First-principles data

formula & space group & method & remark & result \\
\hline
TiPd$_{8}$Zn$_{7}$ & P4/mmm & DFT-r2SCAN & - & unit cell volume 225.8 Å³; number of formula units Z 1; volume per atom 14.11 Å³ \\
CuAu-I-type Ga$_{2}$SbAs & - & DFT-PBEsol & - & unit cell volume 102.3 Å³; number of formula units Z 1 \\
Sb$_{3}$Te$_{4}$ & Cmmm & DFT-PBEsol & - & unit cell volume 456.8 Å³; number of atoms in the cell 14 \\
Sc$_{3}$AlInN$_{5}$ & Imm2 & MACE-MPA-0 (machine-learned potential) & - & unit cell volume 224.3 Å³; number of formula units Z 2; volume per atom 11.21 Å³ \\
Cu$_{2}$Au$_{3}$Ge & Cmmm & DFT-r2SCAN & - & unit cell volume (Z = 2) 186.4 Å³; volume per atom 15.53 Å³ \\
CuZn$_{2}$AlSe$_{4}$ & I$\bar{4}$2m & DFT-r2SCAN & - & unit cell volume 354.2 Å³; number of atoms in the cell 16 \\
Heusler Ni$_{2}$HfAl & - & r²SCAN+D4 & - & unit cell volume (Z = 4) 219.2 Å³ \\
NbMnNiAl & F$\bar{4}$3m & DFT-r2SCAN & - & unit cell volume (Z = 4) 210.8 Å³ \\
Ca$_{4}$MnO$_{5}$ & P2/m & r²SCAN+U & - & unit cell volume 265.2 Å³; number of atoms in the cell 20 \\
gamma-titanium aluminide & - & PET-MAD-S 1.6 (machine-learned potential) & - & unit cell volume (Z = 1) 32.20 Å³ \\
ordered Si$_{0.5}$Sn$_{0.5}$ & R3m & PET-OMat-S (machine-learned potential) & - & unit cell volume (hexagonal axes, 30 atoms) 836.2 Å³ \\
aluminum arsenide & - & GFN1-xTB (tight binding) & - & unit cell volume (Z = 4) 173.3 Å³ \\
1T-NbS2 & P-3m1 & rev-vdW-DF2 & - & unit cell volume 56.64 Å³; number of formula units Z 1; volume per atom 18.88 Å³ \\
Pt2Ge & I4/mmm & DFT-PBEsol & - & unit cell volume 98.49 Å³; number of atoms in the cell 6 \\
PbSiC$_{2}$ & P3m1 & DFT-PBE & - & unit cell volume (4 atoms) 57.30 Å³ \\
Ta$_{4}$W$_{3}$Al & Pmmm & MACE-MPA-0 (machine-learned potential) & - & unit cell volume 135.2 Å³; number of formula units Z 1 \\
La$_{2}$Pd$_{6}$B & P$\bar{3}$m1 & SevenNet-0 (machine-learned potential) & - & unit cell volume 162.7 Å³; number of formula units Z 1 \\
niobium pentoxide & P2/m & MACE-MPA-0 (machine-learned potential) & doubtful & unit cell volume (7 atoms) 101.3 Å³; volume per atom 14.47 Å³ \\
Ca$_{2}$OTe & P4/nmm & DFT-r2SCAN & - & unit cell volume 183.4 Å³; number of formula units Z 2 \\
Hf$_{3}$NbSe$_{8}$ & P$\bar{6}$m2 & r²SCAN+D3(BJ) & - & unit cell volume (12 atoms) 288.3 Å³ \\
ScTiOsAu & P4/nmm & DFT-PBEsol & - & unit cell volume (8 atoms) 132.1 Å³; volume per atom 16.51 Å³ \\
Rb$_{5}$Nb$_{2}$S$_{4}$Br$_{9}$ & Immm & r²SCAN+rVV10 & - & unit cell volume 1225 Å³; number of formula units Z 2 \\
Na$_{3}$ErBi$_{2}$Se$_{6}$ & C2/m & r²SCAN+rVV10 & - & unit cell volume (Z = 2) 619.4 Å³; volume per atom 25.81 Å³ \\
Ag$_{2}$CeN$_{2}$ & P$\bar{3}$m1 & r²SCAN+D3(BJ) & - & unit cell volume 74.40 Å³; number of atoms in the cell 5 \\
Pb$_{2}$MgTeO$_{6}$ & R3 & DFT-r2SCAN & - & unit cell volume (hexagonal axes, Z = 3) 384.9 Å³; volume per atom 12.83 Å³ \\
LiNaNb$_{2}$S$_{6}$ & Pmm2 & vdW-DF3-opt2 & - & unit cell volume 244.0 Å³; number of atoms in the cell 10 \\
BaSrCuGeSi$_{2}$ & Fmmm & DFT-r2SCAN & - & unit cell volume 1173 Å³; number of atoms in the cell 48 \\
PbFCl-type EuOCl & P4/nmm & DFT-PBE & - & unit cell volume 109.3 Å³; number of formula units Z 2 \\
Pb$_{3}$Hf$_{2}$SnO$_{9}$ & Cm & DFT-PBEsol & - & unit cell volume 419.7 Å³; number of atoms in the cell 30; volume per atom 13.99 Å³ \\
La$_{2}$CdTiO$_{6}$ & Fm$\bar{3}$m & CHGNet 0.3.0 (machine-learned potential) & - & unit cell volume (40 atoms) 546.7 Å³ \\
Sc$_{3}$InGaN$_{5}$ & Imm2 & PET-OMAD-S (machine-learned potential) & - & unit cell volume (20 atoms) 222.5 Å³; volume per atom 11.13 Å³ \\
V$_{2}$WMoTe$_{8}$ & P$\bar{6}$m2 & rev-vdW-DF2 & - & unit cell volume (12 atoms) 302.6 Å³ \\